Calculated properties

crystal & space group & case & method & remark & result \\
\hline
tetragonal CaBiO$_2$I & I4mm & - & DFT-PBEsol & - & V/N 21 Å³/atom \\
orthorhombic AlSbSe$_3$ & Cmc2$_1$ & - & r2SCAN+rVV10 and r2SCAN & - & Raman shift of the strongest line 194 cm-1; percent area of the most intense Raman band 34; absolute Raman efficiency of the dominant peak 5000 ×10⁻⁹ per cm per sr; sum of the scattering efficiencies of all Raman lines 15000 ×10⁻⁹ per cm per sr; average high-frequency dielectric constant ε$_∞$ 8.30 \\
tetragonal LaPdZnSi$_2$ & I$\bar{4}$m2 & - & PET-OMAD-S (machine-learned potential) & - & lowest zone-centre optic mode frequency (negative when imaginary) 74.89 cm-1 \\
monoclinic Sr$_3$Au$_4$Sn$_2$ & C2/m & - & DFT (r2SCAN) & - & real part of the dielectric function at 633 nm -2.3; dielectric loss factor ε″ at 633 nm wavelength 16 \\
tetragonal Ir$_2$FeGa & P4/mmm & - & DFT (r2SCAN) & - & unscreened Drude ħω_p 4.95 eV; lowest unscreened intraband plasma energy over electric-field directions 4.03 eV; energy of the lowest plasmon mode 20.74 eV; opaque-surface solar absorptance α$_{sol}$ 47 %; light transmittance τ$_v$ of a 10 nm layer 18 %; width of the hyperbolic frequency range 0.00 eV \\
CdIn4As4S & R3m & holes & r2SCAN with spin–orbit coupling & The undoped crystal's own electrons and holes change the coefficient by 10 μV/K or more up to 10¹⁸ per cm³ at 300 K, up to 10¹⁹ at 600 K and up to 10²⁰ at 900 K, and the second set's often at heavier doping and lower temperature too. Those values, of which some even have their sign reversed, hang on the gap, and on giving electrons and holes the same relaxation time. r2SCAN usually makes a gap too narrow. HSE06 gives these bands a gap of 0.39 eV & Seebeck coefficient at 900 K and a carrier concentration of 1e+18 cm⁻³ -99 uV/K; Seebeck coefficient at 900 K and a carrier concentration of 1e+19 cm⁻³ 31 uV/K; Seebeck coefficient at 900 K and a carrier concentration of 1e+20 cm⁻³ 184 uV/K; Seebeck coefficient at 900 K and a carrier concentration of 1e+21 cm⁻³ 86 uV/K \\
monoclinic TlNpSe$_2$Cl & P2$_1$/m & - & r2SCAN+rVV10 & - & formation energy from the elements -1.4 eV atom⁻¹ \\
FeNiAs & Pm & - & DFT (r2SCAN) & - & As 4p orbital occupancy per atom 4.0; As 4p-band center vs. E$_F$ (occupied states) -5.28 eV \\
tetragonal FeNiSi$_4$ & P4/mmm & - & r2SCAN with the coupling to phonons & - & electronic specific heat coefficient γ calculated with r2SCAN 6.89 mJ/(mol K²) \\
orthorhombic Fr$_3$KF$_4$ & Cmmm & - & r2SCAN shifted to the HSE06 gap with spin–orbit coupling & - & long-wavelength limit of the optical refractive index n$_∞$ 1.56; ion-clamped dielectric constant 2.44; optical constant n at 589 nm 1.58; long-wavelength Δn 0.004; 589 nm birefringence 0.004; Abbe number V$_d$ 65 \\
trigonal Co$_2$AgGa$_2$ & P$\bar{3}$m1 & - & PET-OMat-S (machine-learned potential) & - & lowest zone-centre optic mode frequency (negative when imaginary) 102.8 cm-1 \\
hexagonal SrRh$_3$Sn$_2$ & P6mm & - & DFT-PBEsol & without LO-TO splitting & top zone-centre optical mode 251 cm-1 \\
hexagonal HfZnGa & P$\bar{6}$m2 & - & DFT (r2SCAN) & - & DOS at E$_F$ with SOC 0.34 per eV per atom \\
cubic antiperovskite Sr$_3$BiN & - & substitutional carbon on the bismuth site, in the growth that favours it most & r2SCAN+rVV10 with HSE06 band edges & - & energy of defect formation with the Fermi level at the gap centre 3.77 eV \\
tetragonal Ca$_3$CdSe$_4$ & P4/mmm & - & r2SCAN+rVV10 & - & ΔE$_{hull}$ 33 meV/atom; cohesive energy (E$_{coh}$) 4.25 eV atom⁻¹; theoretical density 4.55 g/cc \\
monoclinic Hf$_2$V$_4$Zn$_3$C$_3$ & C2/c & - & DFT (r2SCAN) & - & intraband plasma frequency 1.91 eV; root-mean-square Fermi velocity 2.07 ×10⁵ m/s; resistivity–mean free path product (ρλ) 30.3 ×10⁻¹⁶ Ω m²; minimum plasma frequency 1.79 eV; plasma frequency along the direction where it is highest 2.09 eV; resistivity scaling figure of merit ρλ for the best axis 25.5 ×10⁻¹⁶ Ω m² \\